1. TaHf2Mo3Al2 (C2), on the lattice of TaNb2Mo3Al2: DFT-HSE06 density of states within about 0.2 eV of the Fermi energy 0.616 states/eV per atom
2. intermetallic Mg4Ag3Sn (R-3m, no. 166): DFT-r2SCAN ε1 at 633 nm -25, imaginary part of the dielectric function at 633 nm 27
3. SbAs3Se6 (P2_1/m, no. 11): r2SCAN+rVV10 and r2SCAN electron polaron coupling constant α 0.797, electron polaron binding energy Ep 13 meV, electron polaron effective mass 0.29 m_0, dimensionless Fröhlich hole–phonon coupling constant 1.17, polaron binding energy for holes 20 meV, hole polaron effective mass 0.70 m_0
4. intermetallic ScZr5Ir6 (C2/m, no. 12): DFT-r2SCAN mean Bader charge on scandium atoms 1.63 e, mean Bader charge on zirconium atoms 1.70 e, mean Bader charge on iridium atoms -1.69 e